First-principles data

half-Heusler magnesium silver antimonide / the relaxation of a second structure type (r²SCAN) / calculated Kohn–Sham gap of the ZrBeSi-type polymorph relative to the original structure: 0.00 eV / ΔV/V for the transformation to the ZrBeSi structure type: -4.8 %